Computed values

r²SCAN+U+rVV10 gives Co(AsF6)2 (space group P-1) a bulk modulus of 29 GPa.